{"formula": "chalcopyrite CuGaS₂", "case": "neutral Cu monovacancy", "xc": "r2SCAN with the RPA's correction", "energy of a vacancy of Cu with the RPA's correction [eV]": 0.88}